According to DFT (r2SCAN), orthorhombic InVO₄ has a specific heat at 300 K of 0.481 J/(g K).
According to DFT (r2SCAN), SrSc₂S₄ (Pnma) has a specific heat at 300 K of 0.529 J/(g K).
At the r²SCAN+rVV10 level, ordered InSb₀.₇₅As₀.₂₅ (P4̄3m) shows a specific heat at 300 K of 0.215 J/(g K).
At the DFT (r2SCAN) level, Zr₃GeO₈ (I4̄2m) shows a specific heat at 300 K of 0.470 J/(g K).
At the DFT (r2SCAN) level, tetragonal ZrO₂ shows a specific heat at 300 K of 0.471 J/(g K).